Calculated properties

β-Ga2O3, pair made of a substitutional nitrogen impurity at the oxygen site and a substitutional lithium impurity at the gallium site by r2SCAN meta-GGA (remark: Li_Ga–N_O(+5) has rearranged away from the named sites; the host may rearrange around Li_Ga–N_O(+5); Li_Ga–N_O(+5) may not be converged) => metastable charge-state transition level (5+/4+) referenced to the VBM 0.06 eV
sapphire (Al2O3), pair made of a substitutional carbon impurity at the aluminum site and a substitutional carbon impurity at the aluminum site by HSE06 hybrid DFT => metastable charge-state transition level (2+/+) referenced to the VBM 4.55 eV, metastable charge-state transition level (2+/+) under the CBM 3.56 eV, metastable charge-state transition level (-/2-) referenced to the VBM 5.03 eV, metastable charge-state transition level (-/2-) under the CBM 3.08 eV, metastable charge-state transition level (2-/3-) referenced to the VBM 6.17 eV, metastable charge-state transition level (2-/3-) under the CBM 1.94 eV
α-quartz GeO2 (P3121), vacancy of O next to interstitial H by HSE06 hybrid DFT (remark: v_O–H_i(+3) may not be converged) => metastable charge-state transition level (3+/2+) referenced to the VBM 2.59 eV, metastable charge-state transition level (3+/2+) under the CBM 2.88 eV
monoclinic HfO2 (P21/c), C on O's site next to Ta on Hf's site by HSE06 hybrid DFT (remark: the host may rearrange around C_O–Ta_Hf(+5); C_O–Ta_Hf(+5) may not be converged) => metastable charge-state transition level (6+/5+) referenced to the VBM 1.02 eV, metastable charge-state transition level (6+/5+) under the CBM 4.66 eV
hafnon (HfSiO4), pair made of silicon on the hafnium site and a substitutional boron impurity at the silicon site by HSE06 hybrid DFT (remark: the host may rearrange around B_Si–Si_Hf(+2)) => metastable charge-state transition level (2+/+) referenced to the VBM 0.51 eV, metastable charge-state transition level (2+/+) under the CBM 6.73 eV
AlN, pair made of a substitutional carbon impurity at the nitrogen site and a substitutional carbon impurity at the nitrogen site by HSE06 hybrid DFT => metastable charge-state transition level (2+/+) referenced to the VBM 1.52 eV, metastable charge-state transition level (2+/+) under the CBM 4.08 eV, metastable charge-state transition level (+/0) referenced to the VBM 1.39 eV, metastable charge-state transition level (+/0) under the CBM 4.21 eV
tetragonal SnO, pair made of a substitutional gallium impurity at the tin site and a substitutional gallium impurity at the tin site by r2SCAN meta-GGA => metastable charge-state transition level (2+/+) referenced to the VBM 0.31 eV, metastable charge-state transition level (-/2-) referenced to the VBM 0.30 eV
ZrSiO4 (I41/amd), P on Si's site next to interstitial H by HSE06 hybrid DFT => metastable charge-state transition level (-/2-) referenced to the VBM 5.49 eV, metastable charge-state transition level (-/2-) under the CBM 0.96 eV